First-principles data

Compound; Space group; Functional; Result
CuV2Si2; P4/mbm; r2SCAN meta-GGA; "volume of the conventional unit cell (10 atoms) 128.0 Å³; volume per atom 12.80 Å³"
Ag2MnSi; Fm-3m; DFT (PBE); "volume of the unit cell 261.0 Å³; number of formula units Z 4"
TiSi₂O₆; C222; DFT-LDA; "unit cell volume 274.4 Å³; number of formula units Z 2"
Zr₂PtSi₂; Immm; r2SCAN meta-GGA; unit cell volume (Z = 2) 169.2 Å³